Simulation summary

La3O4Br [Cmcm, no. 63], T/K = 600
functional: DFT-r2SCAN
lattice thermal conductivity (a): 2.1 W/(m K)
lattice thermal conductivity (b): 1.2 W/(m K)
lattice thermal conductivity (c): 1.9 W/(m K)